Calculated properties

At the PBEsol level, BaSrW2O8 (I-4m2) shows a formation enthalpy of -2.66 eV/atom.
At the an independent-particle absorption spectrum (r2SCAN+rVV10, shifted to HSE06's gap) level, Ca3Al3N5 (P-1) shows a theoretical absorption onset relative to the band gap of 0.32 eV, a birefringence (λ = 589 nm) of 0.041 and a real refractive index (589 nm) of 2.20.
According to r2SCAN+rVV10, Sc₆Sn₂BiTe₃ (C2/m, monoclinic) has a L* of 70, a CIELAB red-green coordinate a* of 0.00, a yellowness (b*) of 2 and a chroma C* of 2.
According to PBEsol, Ga4AlAs3Sb2 (Imm2) has an atomic volume of 25.0 Å^3/atom.
At the r2SCAN level, PbTiSiO₅ (C2/c, monoclinic) shows a theoretical min. direct gap (incl. SOC) of 2.33 eV.
According to r2SCAN+rVV10 with HSE06 band edges, Mg vacancy in MgCd3Te4 (Amm2) (remark: further charges may be stable) has a PL FWHM (300 K, electron capture, initial charge -1) of 0.36 eV.
According to r2SCAN, Ti₄ZnBi (Cmmm, orthorhombic) has an imaginary part of the interband dielectric function at 0.5 eV of 32, an imaginary part of the interband dielectric function at 0.75 eV of 26, an imaginary part of the interband dielectric function at 1 eV of 28, an imaginary part of the interband dielectric function at 1.25 eV of 33, an imaginary part of the interband dielectric function at 1.5 eV of 28 and an imaginary part of the interband dielectric function at 2 eV of 21.
According to r2SCAN+rVV10 with HSE06 band edges, Pmc21 InGaN2(010) [wurtzite (10-10)] on Fm-3m CdO(100) has a band offset VBM(InGaN₂) − VBM(CdO) of 0.933 eV and a band offset CBM(InGaN₂) − CBM(CdO) of 1.65 eV.
At the r2SCAN+U level, CaMnO₂ (P4/mmm, tetragonal) shows a density-of-states mass of conduction electrons of 0.34 m_0, an effective conduction band density of states (300 K) of 4.9e+18 cm^-3, a gap to the next-higher conduction band in the same spin channel of 0.93 eV, a hole mass of 3.3 m_0, a hole DOS mass m_dh of 6.9 m_0 and a valence-band effective DOS at 300 K of 4.5e+20 cm^-3.
At the r2SCAN level, Li₃As (P6₃/mmc, hexagonal) shows a Fröhlich α (electrons) of 0.645, a binding energy of the electron polaron of 27 meV, an electron polaron mass of 0.34 m_0, a valence-band Fröhlich constant of 1.10, a hole polaron binding energy of 46 meV and a polaron effective mass m_p* (holes) of 1.3 m_0.
At the r2SCAN+D4 level, SiSe₂ (P2₁/c, monoclinic) shows a compression modulus of 14 GPa.
According to HSE06 + SOC, Ag₂CuAsS₄ (I4̄, tetragonal) has an a-axis Seebeck coefficient α_a (undoped, T = 900 K) of -378 μV/K and a Seebeck tensor component S_cc at 900 K without doping of -364 μV/K.